Calculated properties

With HSE06, we obtain for rhombohedral ULiTe2 (R-3m, #166) a calculated smallest valence-to-conduction band separation at the same k-point of 0.62 eV and a ρ of 6.83 g/cm^3.